First-principles data

[r2SCAN + spin-orbit coupling] wurtzite zinc telluride: S_undoped(900 K) with DOS scattering = -847 μV K⁻¹
[r2SCAN + spin-orbit coupling] cubic copper palladium nitride (PdCu3N) (space group Pm-3m) (remark: The undoped crystal's own electrons and holes change the coefficient by 10 μV/K or more up to 10²⁰ per cm³ at 300 K, up to 10²¹ at 600 K and up to 10²¹ at 900 K, and the second set's often at heavier doping and lower temperature too. Those values, of which some even have their sign reversed, hang on the overlap, and on giving electrons and holes the same relaxation time. r2SCAN can close a real gap. HSE06 gives these bands no gap): S_undoped(300 K) with DOS scattering = 17 μV K⁻¹, S_undoped(600 K) with DOS scattering = 11 μV K⁻¹, S_undoped(900 K) with DOS scattering = 1 μV K⁻¹